DFT results

r2SCAN meta-GGA predicts that NbTaMg4N6 (Cm) has a shortest distance from Mg to its first shell of neighbours of 2.076 Å and a longest distance from Mg to its first shell of neighbours of 2.145 Å.